crystal	space group	system	method	remark	result
Mg2TaN3	C2/m	(010) surface, 13.9 Å film	DFT-LDA	doubtful: it includes the strain energy of another functional's geometry	surface energy per unit area 3.52 J m-2
tetragonal LaMnFeSi2 (100)	I-4m2	slab thickness = 5.9 Å	PBEsol+DMFT	-	largest local d moment surviving at long times in the paramagnet 3.290 μ_B; largest equal-time local magnetic moment of any d shell 3.477 μ_B
tetragonal Sn5As4S	I4/mmm	-	DFT (r2SCAN)	-	N(E_F) with SOC 0.39 per eV per atom
infinite-layer SrCuO2	P4/mmm	+0.75% uniaxial strain along [100]	HSEsol	-	average DOS within approximately ±0.2 eV of the Fermi level 0.137 states/eV per atom; strain energy 0.436 meV per atom; σ_uniaxial (tensile > 0) 1.450 GPa